PBEsol gives Zr4Ti2TaBi (space group Amm2) a θ$_{D}$ from elastic constants of 211.8 K.
PET-OMat-S (machine-learned potential) predicts that Cs$_{2}$NiF$_{5}$ (space group P4/mmm, No. 123) has a θ$_{D}$ from elastic constants of 216.7 K.
PBEsol predicts that KRhS$_{2}$ (space group P$\bar{3}$m1, No. 164) has a θ$_{D}$ from elastic constants of 361.4 K.
PBEsol gives Cs$_{2}$LiAlCl$_{6}$ (space group P$\bar{3}$m1, No. 164) a θ$_{D}$ from elastic constants of 168.9 K.
HSE06 predicts that YZr$_{3}$ (space group P$\bar{6}$m2, No. 187) has a θ$_{D}$ from elastic constants of 316.2 K.
PBEsol gives Mg$_{3}$Ir$_{2}$Cu (space group Cmmm, No. 65) a θ$_{D}$ from elastic constants of 343.5 K.
PBEsol gives MgRhSi$_{2}$ (space group P2$_{1}$/m, No. 11) a θ$_{D}$ from elastic constants of 356.7 K.
MACE-MPA-0 (machine-learned potential) predicts that ordered Cd$_{0.5}$Hg$_{0.25}$Zn$_{0.25}$S (space group Pmm2, No. 25) has a θ$_{D}$ from elastic constants of 213.2 K.